[r²SCAN] Ca2AgAl in Cmcm, orthorhombic: unit-cell volume (Z = 4) = 407.4 Å³
[SCAN0] CdGa2Se2Te2 in C2, monoclinic: unit cell volume (14 atoms) = 405.1 Å³, volume per atom = 28.93 Å³
[r2SCAN+rVV10] tin(II) selenide in P21/m, monoclinic: cell volume V = 107.2 Å³, number of atoms in the cell = 4
[r2SCAN+rVV10] C12H12BiI3N2 in P-1, triclinic: unit-cell volume = 861.6 Å³, number of atoms in the cell = 60
[MACE-MPA-0 (machine-learned potential)] Pt4Cu3Sn in I4/mmm, tetragonal: volume of the unit cell = 236.5 Å³, number of atoms in the cell = 16, volume per atom = 14.78 Å³
[r2SCAN+U+rVV10] InVF3 in C2/m, monoclinic: cell volume = 331.6 Å³, number of atoms in the cell = 20
[GGA-PBEsol] rutile titania in P42/mnm, tetragonal: volume of the conventional unit cell (Z = 2) = 62.27 Å³, volume per atom = 10.38 Å³
[r2SCAN+rVV10] diarsenic pentoxide in C2/c, monoclinic: volume of the conventional unit cell = 301.6 Å³, number of formula units Z = 4, volume per atom = 10.77 Å³
[r²SCAN] V2W2O11 in Amm2: unit cell volume = 468.6 Å³, number of formula units Z = 2
[PET-OMat-S (machine-learned potential)] Ni3Au3Sn2 in Pm: unit cell volume = 129.3 Å³, number of atoms in the cell = 8
[r2SCAN+U] Ca7Cu16NiO32 in P2, monoclinic: unit-cell volume = 602.6 Å³, number of formula units Z = 1
[r2SCAN+rVV10] C2H8AgAsF6N2 in Pnma, orthorhombic: unit cell volume = 813.6 Å³, number of atoms in the cell = 80
[PET-OMAD-S (machine-learned potential)] Sb5Se4 in I4/m, tetragonal: volume of the unit cell (18 atoms) = 468.8 Å³
[r2SCAN+SOC] Sc8Ta in I4/mmm, tetragonal: unit cell volume (18 atoms) = 428.3 Å³
[r²SCAN] Ga3Al2N2Sb3 in Cm, monoclinic: cell volume (20 atoms) = 402.6 Å³, volume per atom = 20.13 Å³
[r²SCAN] RbTlZnF6 in P312: volume of the conventional unit cell (9 atoms) = 165.3 Å³
[rev-vdW-DF2] boron nitride in P-6m2, hexagonal: conventional cell volume (4 atoms) = 35.36 Å³
[r2SCAN+rVV10] Li3ZnInSi2 in P63mc: unit cell volume (Z = 2) = 247.0 Å³
[PBE+D3(BJ)] Mg2SnZn3S3Se3 in P31m, trigonal: unit-cell volume (Z = 1) = 284.6 Å³
[r2SCAN+rVV10] Cs12Br13 in P2/m, monoclinic: unit-cell volume (50 atoms) = 2051 Å³
[GGA-PBEsol] PdCoGeSi in Pm, monoclinic: unit-cell volume = 108.1 Å³, number of formula units Z = 2, volume per atom = 13.51 Å³
[r²SCAN] Mo3Ni in Pm-3n, cubic: unit cell volume = 115.1 Å³, number of formula units Z = 2
[r²SCAN] Zr6MoWN12 in Cm, monoclinic: volume of the conventional unit cell = 499.2 Å³, number of formula units Z = 2, volume per atom = 12.48 Å³
[MACE-MPA-0 (machine-learned potential)] SrAgCu2 in R-3m: conventional cell volume (hexagonal axes) = 269.4 Å³, number of atoms in the cell = 12
[r2SCAN+U] K7Fe2F11 in Cmmm, orthorhombic: unit cell volume = 700.4 Å³, number of formula units Z = 2
[vdW-DF-cx] HfRuAl2 in F-43m, cubic: unit cell volume = 251.3 Å³, number of formula units Z = 4
[MACE-MPA-0 (machine-learned potential)] In4AlN5 in I-4m2: unit-cell volume = 296.6 Å³, number of formula units Z = 2
[r²SCAN] LiGeTaO5 in C2/c, monoclinic: unit cell volume = 384.6 Å³, number of atoms in the cell = 32
[r2SCAN+rVV10] Na2CdSe2 in Pbcn, orthorhombic: conventional cell volume (Z = 4) = 527.4 Å³, volume per atom = 26.37 Å³
[r2SCAN+rVV10] Ti2Cu3 in P4/nmm, tetragonal: unit-cell volume = 134.0 Å³, number of atoms in the cell = 10
[GGA-PBEsol] SnCd4SeTe4 in R3m, rhombohedral: cell volume V (hexagonal axes) = 1038 Å³, number of atoms in the cell = 30, volume per atom = 34.62 Å³
[DFT-LDA] chalcopyrite zinc germanium diarsenide in I-42d, tetragonal: unit cell volume = 347.2 Å³, number of formula units Z = 4